Calculated properties

- ScMgRh2 (space group P4/mmm): r²SCAN Sc 3d orbital occupancy per atom 1.8, normalized first moment of the occupied Sc 3d projected density of states about EF -2.30 eV, Rh 4d orbital occupancy per atom 8.6, normalized first moment of the occupied Rh 4d projected density of states about EF -2.19 eV